First-principles data

Cu2InAlSe2S2 (#1) by r²SCAN (remark: signs depend on the cell's orientation) => Pockels coefficient (r41) 1.52 pm/V, Pockels coefficient (r52) 1.51 pm/V, Pockels coefficient (r63) 1.50 pm/V, Pockels coefficient (r51) -1.28 pm/V, Pockels coefficient (r11) -1.22 pm/V, Pockels coefficient (r13) -1.21 pm/V
KVP2O7 (#14) by r2SCAN+U => energy above hull 0.0 meV/atom, density 3.00 g/cm³
Ni4In3Ga2 (#12) by r²SCAN => width of hyperbolic range 0.00 eV, mean interband ε2 from 800 to 2500 nm 39
amorphous Si69Mg31 oxynitride with 50% N by r2SCAN+rVV10 (remark: a learned potential made the glass) => harmonic heat capacity (500 K) 0.995 J/(g K), harmonic heat capacity (600 K) 1.06 J/(g K)